Computed values

At the r2SCAN+rVV10 level, BiF5 (I4/m, No. 87) shows a percent change of axes for 1 percent of volume (a) of 0.46 and a percent change of axes for 1 percent of volume (c) of 0.07.
At the PBE0 level, N substituting for O (5-fold site) in Ba2CuWO6 (I4/mmm) (1 in 24) (remark: doubtful) shows a calculated widest gap near the Fermi level of 2.092 eV.